According to BEEF-vdW, HfPd$_{9}$Sn$_{2}$ (P4/mmm, tetragonal) has a unit cell volume of 200.7 Å³ and a number of formula units Z of 1.

At the PET-OMAD-S (machine-learned potential) level, Ga$_{2}$AuBi$_{3}$ (P6/mmm, hexagonal) shows a unit cell volume of 149.3 Å³, a number of atoms in the cell of 6 and a volume per atom of 24.88 Å³.

According to GGA-PBEsol, Cd$_{3}$ZnS$_{3}$Te (Pm, monoclinic) has a unit cell volume (8 atoms) of 202.3 Å³.

At the r²SCAN level, Ba$_{3}$YIn$_{2}$O$_{4}$ (P$\bar{4}$2$_{1}$m, tetragonal) shows a unit cell volume (40 atoms) of 917.2 Å³.

At the GGA-PBE level, AgCu2AuSn2 (I4mm) shows a unit cell volume of 226.7 Å³, a number of formula units Z of 2 and a volume per atom of 18.89 Å³.

At the r²SCAN level, Cu$_{4}$Te$_{3}$Se (Pmm2, orthorhombic) shows a unit cell volume of 180.8 Å³ and a number of formula units Z of 1.

At the r²SCAN level, Ni (Fm$\bar{3}$m, cubic) shows a unit cell volume of 42.05 Å³ and a number of atoms in the cell of 4.

According to r2SCANh, BaZn(CO$_{3}$)$_{2}$ (I$\bar{4}$2d, tetragonal) has a unit cell volume of 545.6 Å³ and a number of formula units Z of 4.

At the r²SCAN level, Y$_{5}$N$_{4}$ (P$\bar{3}$m1, trigonal) shows a unit cell volume of 151.0 Å³ and a number of formula units Z of 1.

According to r²SCAN, Mn$_{4}$FeAl$_{5}$ (P4/mmm, tetragonal) has a unit cell volume of 136.7 Å³ and a number of atoms in the cell of 10.

According to PET-OMat-S (machine-learned potential), NaRhTe$_{2}$ (P$\bar{3}$m1, trigonal) has a unit cell volume of 102.8 Å³ and a number of formula units Z of 1.

According to rVV10, MnPt (P4/mmm) has a unit cell volume (2 atoms) of 29.88 Å³.

At the revPBE+D3 level, rock-salt CrN (Fm-3m) shows a unit cell volume of 68.00 Å³ and a number of formula units Z of 4.

At the GGA-PBEsol level, CeGd$_{2}$In$_{3}$ (P4/mmm, tetragonal) shows a unit cell volume of 154.1 Å³ and a number of formula units Z of 1.

At the r²SCAN level, Sr$_{2}$Y$_{2}$Se$_{5}$ (Pbam, orthorhombic) shows a unit cell volume (Z = 4) of 1051 Å³ and a volume per atom of 29.20 Å³.

At the rev-vdW-DF2 level, monoclinic TiNbI6 (C2/m, #12) (remark: doubtful) shows a unit cell volume (16 atoms) of 544.7 Å³.

At the r²SCAN level, Be$_{3}$RhN$_{3}$ (P6$_{3}$/mmc, hexagonal) shows a unit cell volume of 108.8 Å³, a number of formula units Z of 2 and a volume per atom of 7.770 Å³.

At the r2SCAN+rVV10 level, Hg$_{4}$CdTeS$_{4}$ (I$\bar{4}$, tetragonal) shows a unit cell volume of 541.2 Å³ and a number of atoms in the cell of 20.

According to GGA-PBEsol, In3GaSb2P2 (Amm2) has a unit cell volume of 453.4 Å³ and a number of atoms in the cell of 16.

According to r²SCAN, Y4Pt5Zn (C2/m) has a unit cell volume (Z = 2) of 408.2 Å³.

According to GGA-PBE, Hf$_{2}$Ti$_{2}$VSi$_{3}$ (Pm, monoclinic) has a unit cell volume of 132.4 Å³ and a number of formula units Z of 1.

At the GGA-PBEsol level, Zn2Ge2P3As (C2) shows a unit cell volume of 325.1 Å³ and a number of formula units Z of 2.

At the GGA-PBEsol level, NbCoNi$_{2}$Al$_{2}$ (Amm2, orthorhombic) shows a unit cell volume of 150.5 Å³ and a number of atoms in the cell of 12.

At the GGA-PBEsol level, GeCr$_{2}$VS$_{6}$ (R3, rhombohedral) shows a unit cell volume (hexagonal axes, Z = 3) of 507.1 Å³.